First-principles data

Task: estimate the DFT (PBEsol) result for FeCoPt₂ (No. 123).
Answer: volume of the unit cell (Z = 1) 52.76 Å³ and volume per atom 13.19 Å³